r2SCAN predicts that Cs₅Ge₃ (space group P1) has a unit cell volume of 1992 Å³ and a number of formula units Z of 4. PBEsol gives Hf₂LaNaO₆ (space group P4/mmm) a unit cell volume of 135.3 Å³ and a number of formula units Z of 1. r2SCAN predicts that Y3Cu3AlIn2 (space group Amm2) has a unit cell volume of 365.5 Å³, a number of atoms in the cell of 18 and a volume per atom of 20.30 Å³. r2SCAN predicts that K₆O₂S (space group P3̄1m) has a unit cell volume (Z = 1) of 275.9 Å³. MACE-MPA-0 (machine-learned potential) predicts that calcite-type ZnCO₃ has a unit cell volume (hexagonal axes) of 296.2 Å³, a number of atoms in the cell of 30 and a volume per atom of 9.872 Å³. MACE-MPA-0 (machine-learned potential) gives Al₂CaSi₂ (space group P3̄m1) a unit cell volume of 104.8 Å³ and a number of atoms in the cell of 5. r2SCAN+rVV10 gives Ta₂RuO₇ (space group Cm) a unit cell volume of 801.6 Å³ and a number of atoms in the cell of 60. PBEsol gives CuRu₃ (space group Pmm2) a unit cell volume (4 atoms) of 51.90 Å³ and a volume per atom of 12.98 Å³. rVV10 gives C₁₈H₁₀Cl₂N₂O₄ (space group P2₁/c) a unit cell volume (Z = 2) of 728.7 Å³. r2SCAN gives ZnRh₂Ta (space group I4/mmm) a unit cell volume of 116.1 Å³ and a number of atoms in the cell of 8. rigid-ion Morse (force field) gives SnTi₂Sr₂O₈ (space group C2/m) a unit cell volume (Z = 2) of 373.5 Å³. r2SCAN+rVV10 predicts that VAlO₄ (space group C2/m) has a unit cell volume (24 atoms) of 252.7 Å³ and a volume per atom of 10.53 Å³. TPSS gives InSb-I a unit cell volume (Z = 4) of 287.8 Å³. r2SCAN predicts that GaInZr₄ (space group C2/m) has a unit cell volume (12 atoms) of 257.3 Å³ and a volume per atom of 21.44 Å³. PET-MAD-S 1.6 (machine-learned potential) predicts that Cd₆SnS₃Te₄ (space group Imm2) has a unit cell volume of 744.1 Å³, a number of atoms in the cell of 28 and a volume per atom of 26.58 Å³. r2SCAN gives Fe4AlSi3 (space group P4/mmm) a unit cell volume of 83.36 Å³, a number of formula units Z of 1 and a volume per atom of 10.42 Å³. BEEF-vdW predicts that AlCuPt₂ (space group P4/mmm) has a unit cell volume of 57.27 Å³ and a number of formula units Z of 1. r2SCAN gives Al₁₀Zn₆B (space group R3m) a unit cell volume (hexagonal axes) of 769.1 Å³ and a number of atoms in the cell of 51. PBE predicts that WC-type MoP has a unit cell volume of 29.11 Å³ and a number of atoms in the cell of 2. SevenNet-l3i5 (machine-learned potential) gives PbSnO2S (space group I4mm) a unit cell volume of 174.0 Å³ and a number of atoms in the cell of 10. r2SCAN gives Ga₂Au₈Ag (space group C2/m) a unit cell volume of 382.1 Å³ and a number of atoms in the cell of 22. r2SCAN predicts that TaBiBa₂O₆ (space group P4/mmm) has a unit cell volume (10 atoms) of 158.8 Å³. r2SCAN+rVV10 predicts that ZnLa₂Se₄ (space group Fd3̄m) has a unit cell volume of 1678 Å³ and a number of atoms in the cell of 56. r2SCAN gives InAgTeS (space group I2₁2₁2₁) a unit cell volume of 463.2 Å³ and a number of formula units Z of 4.